Crystal & Symmetry & Method & Magnetic moment [Bohr magnetons per atom] \\
\hline
Cs5Cd2Tl11 & Cm & r2SCAN+rVV10 & 0.00 \\
cubic antiperovskite lithium oxybromide & - & DFT-r2SCAN & 0.00 \\
BiHfTaS6 & R3 & r2SCAN+rVV10 & 0.00 \\
Cu₂Pb₂F₁₅ & P1̄ & DFT-PBE & 0.00 \\
WMoCl6 & Fm-3m & r2SCAN+rVV10 & 0.00 \\
Cu₉Tl₂Se₆ & P4/mmm & r2SCAN+rVV10 & 0.00 \\
metaboric acid & Cmc2₁ & r2SCAN+D4 & 0.00 \\
NbSCl & R3m & vdW-DF-cx & 0.00 \\